When p-type carriers in rhombohedral ZnTiF6 (R-3) is calculated with HSE06+SOC, the S (900 K, doping 1e+18 cm⁻³) is 879 μV K⁻¹, the S (900 K, doping 1e+19 cm⁻³) is 681 μV K⁻¹, the S (900 K, doping 1e+20 cm⁻³) is 482 μV K⁻¹ and the S (900 K, doping 1e+21 cm⁻³) is 284 μV K⁻¹.
When tetragonal ErCuAs2 (P4/nmm) is calculated with r²SCAN, the ρλ along the worst axis is 276 ×10⁻¹⁶ Ω m².
We ran GGA-PBEsol on monoclinic WO3 (P21/c) and found that its min. W–1NN distance is 1.786 Å and its d_max from W to its first coordination shell is 2.078 Å.
We ran HSE on orthorhombic Li2NiF4 (Imma) and found that its magnitude of the largest Ni magnetic moment within atomic spheres is 1.75 Bohr magnetons.
When OsOCl2 (Immm) is calculated with r2SCAN+rVV10, the average volume per atom is 18 A^3/atom.
When In0.0625Ga0.9375As/AlAs on AlAs(001) is calculated with HSE06+SOC, the conduction-band edge of AlAs above that of In0.0625Ga0.9375As is 0.204 eV, the valence-band edge of In0.0625Ga0.9375As above that of AlAs is 0.608 eV, the calculated band gap of In0.0625Ga0.9375As is 1.181 eV and the calculated band gap of AlAs is 1.992 eV.
We ran SevenNet-0 (machine-learned potential) on wurtzite SiC (uniaxial strain ∥ [0001]: -3%) and found that its energy relative to the unstrained structure is 11.07 meV per atom and its uniaxial stress σ (positive in tension) is -11.23 GPa.
We ran r²SCAN on ScHf5Co6 (Cmmm) and found that its N_3d(EF) of Sc in states/(eV·Sc atom) is 0.31, its N_5d(EF) of Hf in states/(eV·Hf atom) is 0.40 and its N_3d(EF) of Co in states/(eV·Co atom) is 0.14.